Simulation summary

## NaCdSb (Pnma)
r2SCAN+rVV10 results
pressure coefficient of the band gap dE_g/dP: -34.8 meV/GPa
calculated bandgap volume deformation potential α<sub>V</sub>: 1.30 eV
calculated derivative of the smallest direct gap with respect to ln V: 1.30 eV
bulk modulus: 37.2 GPa

## PdMgBi<sub>2</sub>O<sub>6</sub> (No. 14)
r2SCAN results
pressure coefficient of the band gap dE_g/dP: 7.0 meV/GPa
calculated bandgap volume deformation potential α<sub>V</sub>: -0.68 eV
calculated derivative of the smallest direct gap with respect to ln V: 0.18 eV
bulk modulus: 97.6 GPa

## C<sub>10</sub>H<sub>12</sub>Cl<sub>2</sub>CuN<sub>4</sub>O<sub>2</sub> (No. 2)
r2SCAN+rVV10 results
pressure coefficient of the band gap dE_g/dP: -19.5 meV/GPa
calculated bandgap volume deformation potential α<sub>V</sub>: 0.29 eV
calculated derivative of the smallest direct gap with respect to ln V: 0.29 eV
bulk modulus: 14.9 GPa

## orthorhombic ReO<sub>2</sub>
r2SCAN results
pressure coefficient of the band gap dE_g/dP: -8.2 meV/GPa
calculated bandgap volume deformation potential α<sub>V</sub>: 2.39 eV
calculated derivative of the smallest direct gap with respect to ln V: 1.61 eV
logarithmic volume derivative of the magnetic moment: 2.71
bulk modulus: 291 GPa

## Ca2MnAsO6 (P21/m)
r2SCAN+U results
pressure coefficient of the band gap dE_g/dP: -4.9 meV/GPa
calculated bandgap volume deformation potential α<sub>V</sub>: 0.79 eV
calculated derivative of the smallest direct gap with respect to ln V: 0.79 eV
logarithmic volume derivative of the magnetic moment: 0.29
bulk modulus: 160 GPa

## C<sub>7</sub>H<sub>7</sub>N<sub>5</sub>O<sub>2</sub>S (No. 2)
r2SCAN+rVV10 results
pressure coefficient of the band gap dE_g/dP: -89.7 meV/GPa
calculated bandgap volume deformation potential α<sub>V</sub>: 1.12 eV
calculated derivative of the smallest direct gap with respect to ln V: 1.31 eV
bulk modulus: 12.5 GPa

## Cd4BeS5 (I-4)
r2SCAN results
pressure coefficient of the band gap dE_g/dP: 42.6 meV/GPa
calculated bandgap volume deformation potential α<sub>V</sub>: -2.83 eV
calculated derivative of the smallest direct gap with respect to ln V: -2.83 eV
bulk modulus: 66.3 GPa

## Sc<sub>2</sub>SiO<sub>7</sub>C (No. 2)
r2SCAN results
pressure coefficient of the band gap dE_g/dP: 27.2 meV/GPa
calculated bandgap volume deformation potential α<sub>V</sub>: -4.08 eV
calculated derivative of the smallest direct gap with respect to ln V: -3.41 eV
bulk modulus: 150 GPa

## NH<sub>4</sub>BAsO<sub>4</sub>F (No. 9)
r2SCAN+rVV10 results
pressure coefficient of the band gap dE_g/dP: 60.9 meV/GPa
calculated bandgap volume deformation potential α<sub>V</sub>: -2.38 eV
calculated derivative of the smallest direct gap with respect to ln V: -2.38 eV
bulk modulus: 39.2 GPa

## IrRuZnBa<sub>3</sub>O<sub>9</sub> (No. 164)
r2SCAN results
pressure coefficient of the band gap dE_g/dP: -6.0 meV/GPa
calculated bandgap volume deformation potential α<sub>V</sub>: 0.71 eV
calculated derivative of the smallest direct gap with respect to ln V: 0.71 eV
logarithmic volume derivative of the magnetic moment: 0.41
bulk modulus: 119 GPa

## Sc<sub>6</sub>MnO<sub>12</sub> (No. 148)
r2SCAN+U results
pressure coefficient of the band gap dE_g/dP: -1.9 meV/GPa
calculated bandgap volume deformation potential α<sub>V</sub>: 0.35 eV
calculated derivative of the smallest direct gap with respect to ln V: 0.47 eV
logarithmic volume derivative of the magnetic moment: 0.39
bulk modulus: 188 GPa

## BiMgO(AsO4) (P-1)
r2SCAN results
pressure coefficient of the band gap dE_g/dP: -2.3 meV/GPa
calculated bandgap volume deformation potential α<sub>V</sub>: 0.15 eV
calculated derivative of the smallest direct gap with respect to ln V: -0.24 eV
bulk modulus: 67.1 GPa

## CrFeCoO<sub>4</sub> (No. 91)
r2SCAN+U results
pressure coefficient of the band gap dE_g/dP: -12.7 meV/GPa
calculated bandgap volume deformation potential α<sub>V</sub>: 2.41 eV
calculated derivative of the smallest direct gap with respect to ln V: 1.32 eV
logarithmic volume derivative of the magnetic moment: 0.17
bulk modulus: 190 GPa

## VBiBaO<sub>5</sub> (No. 2)
r2SCAN results
pressure coefficient of the band gap dE_g/dP: -14.7 meV/GPa
calculated bandgap volume deformation potential α<sub>V</sub>: 0.43 eV
calculated derivative of the smallest direct gap with respect to ln V: 1.36 eV
bulk modulus: 29.5 GPa

## AgLa<sub>3</sub>SiS<sub>7</sub> (No. 173)
r2SCAN results
pressure coefficient of the band gap dE_g/dP: -17.0 meV/GPa
calculated bandgap volume deformation potential α<sub>V</sub>: 1.13 eV
calculated derivative of the smallest direct gap with respect to ln V: 0.76 eV
bulk modulus: 66.4 GPa

## NbCrCaSrO<sub>6</sub> (No. 7)
r2SCAN+U results
pressure coefficient of the band gap dE_g/dP: -4.5 meV/GPa
calculated bandgap volume deformation potential α<sub>V</sub>: 0.80 eV
calculated derivative of the smallest direct gap with respect to ln V: 0.77 eV
logarithmic volume derivative of the magnetic moment: 0.21
bulk modulus: 179 GPa

## Fe2TiSi (Fm-3m)
r2SCAN results
pressure coefficient of the band gap dE_g/dP: 4.1 meV/GPa
calculated bandgap volume deformation potential α<sub>V</sub>: -1.03 eV
calculated derivative of the smallest direct gap with respect to ln V: -1.11 eV
bulk modulus: 251 GPa

## Ag<sub>2</sub>KAsO<sub>4</sub> (No. 121)
r2SCAN results
pressure coefficient of the band gap dE_g/dP: -31.2 meV/GPa
calculated bandgap volume deformation potential α<sub>V</sub>: 1.89 eV
calculated derivative of the smallest direct gap with respect to ln V: -0.30 eV
bulk modulus: 60.6 GPa

## half-Heusler SnAuY
r2SCAN results
pressure coefficient of the band gap dE_g/dP: 8.2 meV/GPa
calculated bandgap volume deformation potential α<sub>V</sub>: -0.73 eV
calculated derivative of the smallest direct gap with respect to ln V: -7.96 eV
bulk modulus: 88.9 GPa

## GaNa<sub>2</sub>KO<sub>3</sub> (No. 62)
r2SCAN results
pressure coefficient of the band gap dE_g/dP: 70.8 meV/GPa
calculated bandgap volume deformation potential α<sub>V</sub>: -4.43 eV
calculated derivative of the smallest direct gap with respect to ln V: -4.43 eV
bulk modulus: 62.5 GPa

## C<sub>16</sub>H<sub>20</sub>FeN<sub>14</sub>S<sub>2</sub> (No. 2)
r2SCAN+rVV10 results
pressure coefficient of the band gap dE_g/dP: -6.8 meV/GPa
calculated bandgap volume deformation potential α<sub>V</sub>: 0.12 eV
calculated derivative of the smallest direct gap with respect to ln V: 0.09 eV
bulk modulus: 17.6 GPa

## WV<sub>2</sub>SnO<sub>8</sub> (No. 65)
r2SCAN+U results
pressure coefficient of the band gap dE_g/dP: -15.6 meV/GPa
calculated bandgap volume deformation potential α<sub>V</sub>: 3.42 eV
calculated derivative of the smallest direct gap with respect to ln V: 3.42 eV
logarithmic volume derivative of the magnetic moment: 0.29
bulk modulus: 220 GPa

## V<sub>2</sub>HgO<sub>6</sub> (No. 61)
r2SCAN results
pressure coefficient of the band gap dE_g/dP: 16.3 meV/GPa
calculated bandgap volume deformation potential α<sub>V</sub>: -1.57 eV
calculated derivative of the smallest direct gap with respect to ln V: -1.63 eV
bulk modulus: 96.2 GPa

## ZrO<sub>2</sub> (No. 62)
r2SCAN results
pressure coefficient of the band gap dE_g/dP: 13.3 meV/GPa
calculated bandgap volume deformation potential α<sub>V</sub>: -2.24 eV
calculated derivative of the smallest direct gap with respect to ln V: -0.53 eV
bulk modulus: 168 GPa
measured: bulk modulus = 316 GPa (OII)